Computed values

tetragonal SrScAs [I4/mmm, no. 139] by r²SCAN+rVV10 -> magnetisation 0.12 T, spin polarisation at Fermi level 56 %
amorphous Ti₀.₅₆Co₀.₄₄ by r2SCAN (remark: a learned potential made the glass) -> harmonic heat capacity (500 K) 0.460 J/(g K), harmonic heat capacity (600 K) 0.464 J/(g K)
orthorhombic SrSc₂O₄ [Cmcm, no. 63] by r2SCAN -> electron Frohlich coupling 2.34, electron polaron binding 181 meV, electron polaron mass 1.3 m_e, hole Frohlich coupling 5.13, hole polaron binding 416 meV, mean longitudinal polar phonon 75 meV
C2H10K4N2OPbSe4 [P-1] by r²SCAN+rVV10 -> electron mass (at 6° from the normal to the ac plane) 1.1 m_e, electron mass (at 5° from [10−1]) 1.9 m_e, electron mass (at 27° from the normal to the bc plane) 3.5 m_e
monoclinic Ba₂LaV₃O₁₁ [P2₁/c, no. 14] by r2SCAN -> electron mass (along b) 2.9 m_e, electron mass (along c) 9.1 m_e
tetragonal TiRh₅Al₄ [P4/mmm, no. 123] by r2SCAN -> bulk modulus 213 GPa
triclinic Hg₂CdF₈ [P1̄, no. 2] by r²SCAN+rVV10 -> sizes of spin moments (with spin-orbit coupling, Hg) 0.31 μB, sizes of spin moments (with spin-orbit coupling, F) 0.14 μB
zircon-type HfSiO₄, yttrium–silicon defect pair (Y_Hf–Si_Hf) by HSE06 (remark: the host may rearrange around Si_Hf–Y_Hf(+1); shallow levels aren't counted) -> highest stable charge 1 e
half-Heusler DyNiSb by r2SCAN -> formation energy -1.02 eV/atom
tetragonal KMgSb [P4/nmm, no. 129] by r²SCAN and r²SCAN+rVV10 -> static dielectric constant 10.8
cubic ZrOS, fluorine incorporated on the oxygen sublattice by r²SCAN with HSE06 band edges (remark: further charges may be stable) -> unpaired electrons (charge +1) 0.00, unpaired electrons (charge 0) 1
InGaP₂(100) [zincblende (110)]/AlGaAs₂(100) [zincblende (110)] stack by HSE06 (remark: not checked against measurements) -> valence offset (film less substrate) -0.12 eV, conduction offset (film less substrate) -0.09 eV
orthorhombic AlSbTe [Pnma, no. 62] by r²SCAN+rVV10 -> magnetic moment 0.00 μB/atom
tetragonal Y₄SiAs₂Se [I4̄m2, no. 119] by r2SCAN (remark: metallic, and in good metals electrons carry most of the heat) -> bulk over shear modulus 1.47, longitudinal sound speed 5.38 km/s, transverse sound speed 3.21 km/s, mean sound speed 3.56 km/s, Debye temperature 364 K, minimum lattice thermal conductivity 0.78 W/(m K)
monoclinic TlAgS₂ [P2/c, no. 13] by r2SCAN -> magnetic moment 0.00 μB/atom
Rb3Tl3GeO8 [R-3m] by HSE06 -> computed least direct gap 2.17 eV, computed band gap with spin-orbit coupling 2.06 eV, computed least direct gap with spin-orbit coupling 2.17 eV